Q: What does HSE give for the As₃In₅S₃(110) surface [#25] (outermost layer a half-occupied layer of In, subsurface S, from the bulk band edges)?
A: The surface ionization potential (IP) is 5.66 eV.

Q: What does r²SCAN give for Dy₃O₇Re [#20] (temp. 300 K)?
A: The ω at 50% κph accumulation (100 nm grains) is 61 1/cm and the ω at 90% κph accumulation (100 nm grains) is 197 1/cm.

Q: What does r2SCAN + spin-orbit coupling give for B₄MgMn [#65]?
A: The m_orb(Mn) for M ∥ b is -0.006 Bohr magnetons.

Q: What does r2SCAN shifted to the HSE06 gap give for Ba₃In₂MoO₉ [#71]?
A: The lowest photon energy with direct absorption coefficient α_dir ≥ 1 μm⁻¹ is 3.45 eV, the computed absorption edge offset above Eg is 0.50 eV, the lowest photon energy with direct absorption coefficient α_dir ≥ 10 μm⁻¹ is 3.84 eV, the α at 589 nm (direct transitions only) is 0.00 per μm and the η_max of an ideal 0.5 μm thick solar cell (direct transitions only) is 2.1 %.

Task: estimate the r²SCAN result for BaMg₂NiZn [#123].
Answer: cell volume per atom 23.9 Å^3/atom

Q: What does r2SCAN+U give for MgMnO₃ ilmenite (temp. 300 K)?
A: The cubic force at classical thermal amplitudes (% of harmonic) is 13, the percent of heat-carrying phonon scattering due to four-phonon processes is 4 and the percentage contribution of tunneling to thermal conductivity is 1.

Q: What does r²SCAN give for the O self-interstitial next to Si substituting for In in bixbyite diindium trioxide [#206]?
A: The metastable charge-state transition level (-/0) referenced to the VBM is 1.27 eV.

Q: What does PET-MAD-S 1.6 (machine-learned potential) give for pentacopper silicide [#189] (-2% uniaxial strain parallel to [112̄0])?
A: The minimum optical phonon frequency ω_min at the Γ point (imaginary modes negative) is 128.3 1/cm.

Task: estimate the r²SCAN result for GaTi₂Zn₂ [#65].
Answer: average net Bader charge per Ti atom 0.93 e, average net Bader charge per Zn atom -0.44 e and average net Bader charge per Ga atom -0.99 e

Task: estimate the r²SCAN result for Ga₂Na₇P₅ [#11].
Answer: convex hull distance ΔE_hull 0.0 meV/atom, E_coh 2.69 eV per atom and density 2.67 g/cm^3

Task: estimate the r²SCAN result for As₂₃Cu₄₄Sr₇ [#225].
Answer: average net Bader charge per Sr atom 1.40 e, average net Bader charge per Cu atom 0.17 e and average net Bader charge per As atom -0.75 e

Q: What does r²SCAN give for K₄LiN₃Sn₂ [#1]?
A: The density is 2.43 g/cm^3.

Task: estimate the r²SCAN result for NbNiPt2 [Pmmn].
Answer: free-carrier plasma energy without interband screening 3.88 eV, minimum principal-axis bare plasma energy ħω_p,min 2.78 eV, lowest plasmon frequency 13.54 eV, solar-weighted absorptance of an optically thick sample 41 %, visible transmittance T_vis at a film thickness of 10 nm 12 % and width of the hyperbolic region 0.00 eV

Q: What does HSE give for C₁₂H₁₀BiBr₃N₂ [#2]?
A: The computed electronic band gap is 2.97 eV.

Task: estimate the HSE result for rhombohedral barium metatitanate ((0001) plane strained biaxially by +0.8%).
Answer: computed electronic band gap 4.01 eV
Experimentally, BaTiO3 (P4mm) has a band gap of 3.1 eV (undoped, approximate).

Q: What does r²SCAN give for V2MoAu [P4/mmm]?
A: The elastic tensor component C11 is 315 GPa, the elastic tensor component C12 is 127 GPa, the elastic tensor component C13 is 134 GPa, the elastic tensor component C33 is 261 GPa, the elastic tensor component C44 is 90.3 GPa and the elastic tensor component C66 is 92.5 GPa.